We ran PBE on AlSc2N3 (space group I4/mmm) and found that its volume of the unit cell is 127.6 Å³ and its number of formula units Z is 2.
We ran r2SCAN on SrMgAg5 (space group I-4m2) and found that its volume of the unit cell is 289.5 Å³ and its number of atoms in the cell is 14.
We ran r2SCAN+D3(BJ) on Sb2AsTe2 (space group C2/m) and found that its volume of the unit cell is 606.8 Å³ and its number of atoms in the cell is 20.
When UNF2 (space group Cmcm) is calculated with r2SCAN+rVV10, the volume of the unit cell (Z = 4) is 204.3 Å³.
We ran PBE+D3(BJ) on ordered WS0.5Se1.5 (space group P3m1) and found that its volume of the unit cell (6 atoms) is 115.3 Å³.
When SnGeO4 (space group I-4m2) is calculated with rigid-ion Morse (force field), the volume of the unit cell (12 atoms) is 140.3 Å³.
We ran SevenNet-l3i5 (machine-learned potential) on CsHfSb (space group P4/nmm) and found that its volume of the unit cell (6 atoms) is 257.1 Å³.
We ran PBEsol+D3(BJ) on gamma-CuI (space group F-43m) and found that its volume of the unit cell (8 atoms) is 202.2 Å³.
We ran r2SCAN on Lu3HgC (space group Pm-3m) and found that its volume of the unit cell is 106.2 Å³ and its number of atoms in the cell is 5.
We ran PBE+D3 on Ag2O (space group Fm-3m) and found that its volume of the unit cell (12 atoms) is 187.0 Å³.
When Co2PdSiO4 (space group Fmm2) is calculated with mBEEF, the volume of the unit cell (Z = 4) is 382.9 Å³ and the volume per atom is 11.97 Å³.
We ran MS-PBEl on Zr2MoAg (space group P4/mmm) and found that its volume of the unit cell (4 atoms) is 77.47 Å³.
We ran PBE on Ti3CoPd2Ge3 (space group Amm2) and found that its volume of the unit cell (18 atoms) is 273.0 Å³.
When SrAlGeH (space group P3m1) is calculated with SCAN, the volume of the unit cell is 77.59 Å³ and the number of atoms in the cell is 4.
When Hf3TaC4 (space group Pm-3m) is calculated with PBEsol, the volume of the unit cell (8 atoms) is 94.68 Å³.
We ran AM05 on CaWO4 (space group P2/c) and found that its volume of the unit cell (Z = 2) is 154.9 Å³.
We ran r2SCAN on MnNiSi2 (space group P21) and found that its volume of the unit cell (8 atoms) is 90.08 Å³ and its volume per atom is 11.26 Å³.
We ran MACE-MPA-0 (machine-learned potential) on Mg2SnCdS4 (space group P4/mmm) and found that its volume of the unit cell is 166.1 Å³ and its number of formula units Z is 1.
When ZnSc2Zr (space group P4/mmm) is calculated with PBEsol, the volume of the unit cell is 81.18 Å³, the number of formula units Z is 1 and the volume per atom is 20.29 Å³.
We ran r2SCAN on MnWO4 (space group P2/c) and found that its volume of the unit cell (12 atoms) is 136.8 Å³.
When Ba4CuO5 (space group Cmcm) is calculated with r2SCAN+rVV10, the volume of the unit cell (Z = 4) is 764.0 Å³.
When MgSn4Se5 (space group R-3m) is calculated with r2SCAN+rVV10, the volume of the unit cell (hexagonal axes) is 770.7 Å³ and the number of formula units Z is 3.
When GaSeCl (space group Pca21) is calculated with HSE06+D3, the volume of the unit cell (Z = 4) is 301.6 Å³.
We ran r2SCAN on V4Co2N (space group Fd-3m) and found that its volume of the unit cell (Z = 16) is 1251 Å³.